[DFT-r2SCAN] Ba3Nb2Mo2O12 in Fdd2: energetic preference for ferromagnetism over the lowest-lying alternative ordering = -49 meV per magnetic atom